Calculated properties

Zn2InNO2 (space group Cmc21)
functional: r2SCAN-L
theoretical bandgap: 0.42 eV

VHg2CsCl8 (space group P-1, no. 2)
functional: hybrid DFT (HSE06)
theoretical bandgap: 3.01 eV

Ga2AuPt3Mg4 (space group C2, no. 5), (001) in-plane biaxial strain of +3%, no out-of-plane cell relaxation
functional: HSE12s
theoretical bandgap: 0.00 eV

Hg2Cd2MgTe5(100) surface (space group Imm2, no. 44), film thickness 9.2 Å
functional: hybrid DFT (HSE06)
theoretical bandgap: 1.83 eV

NiK2H4 (space group I4/mmm, no. 139)
functional: DFT (r2SCAN)
theoretical bandgap: 1.69 eV

NiCuBiO4 (space group Imma, no. 74)
functional: hybrid DFT (HSE06)
theoretical bandgap: 0.24 eV

CuCo2Ti2(100) surface (space group P4/mbm, no. 127), film thickness 6.7 Å
functional: hybrid DFT (HSE06)
theoretical bandgap: 0.00 eV

SnSrSc2O6 (space group R3, no. 146)
functional: DFT (PBEsol)
theoretical bandgap: 3.20 eV